DFT results

Crystal	Space group	Functional	Result
HfAu3	I4/mmm	DFT-r2SCAN	cell volume 144.3 Å³; number of formula units Z 2
pseudobrookite magnesium dititanate	-	GFN1-xTB (tight binding)	cell volume 318.4 Å³; number of atoms in the cell 32
In2Al2BAs5	Cm	DFT-PBEsol	cell volume (20 atoms) 452.6 Å³
AuAs3Te4	I4/mmm	r2SCAN+rVV10	cell volume 395.2 Å³; number of atoms in the cell 16
lithium zinc germanate	C2/m	PBEsol+D3(BJ)	cell volume 139.8 Å³; number of atoms in the cell 16
BaAu2	P6/mmm	optB86b-vdW	cell volume (Z = 1) 83.04 Å³
YIn4N5	I-4m2	DFT-PBEsol	cell volume (Z = 2) 319.0 Å³; volume per atom 15.95 Å³
Pt5Cu4	I4/mmm	MEAM (force field)	cell volume 248.2 Å³; number of formula units Z 2
Mg2Cd2Zn2Se5S	C2	DFT-PBEsol	cell volume 596.0 Å³; number of atoms in the cell 24; volume per atom 24.83 Å³
PtNiSi	P3m1	vdW-DF-C09	cell volume 79.76 Å³; number of formula units Z 2
YCuSTe	P21/c	DFT-HSE06	cell volume 346.2 Å³; number of formula units Z 4
zinc blende copper(I) chloride	-	vdW-DF-cx	cell volume 151.1 Å³; number of formula units Z 4
SrIn2Pb2	I4/mmm	DFT-PBEsol	cell volume 315.4 Å³; number of formula units Z 2
AgZnAl	Imm2	DFT-r2SCAN	cell volume 94.56 Å³; number of atoms in the cell 6
ScAl3N4	P-43m	DFT (LDA)	cell volume (8 atoms) 88.56 Å³
NaUSe4	R-3m	DFT-r2SCAN	cell volume (hexagonal axes) 470.6 Å³; number of formula units Z 3